Simulation summary

Ni$_{10}$PtFe [C2/m]; r²SCAN; unit cell volume (24 atoms): 266.7 Å³; volume per atom: 11.11 Å³
In2SnTeO8 [Cmmm]; r²SCAN; unit cell volume: 297.3 Å³; number of atoms in the cell: 24
AlZn$_3$Pt$_4$Sr$_2$ [P$\bar{4}$m2]; r²SCAN; unit cell volume: 194.2 Å³; number of atoms in the cell: 10; volume per atom: 19.42 Å³
K$_3$CsH$_4$ [I4/mmm]; r²SCAN; unit cell volume: 408.2 Å³; number of atoms in the cell: 16; volume per atom: 25.51 Å³